Computed values

Pd₆BiAs (C2/m) / PBEsol / volume of the conventional unit cell (Z = 2): 255.2 Å³